Computed values

At the DFT (LDA) level, K2CdZrO4 [I-4] shows a unit cell volume (Z = 2) of 280.7 Å³.

According to r²SCAN+rVV10, Bi3 Sc4 Se1 [#65] has a unit cell volume of 401.9 Å³, a number of atoms in the cell of 16 and a volume per atom of 25.12 Å³.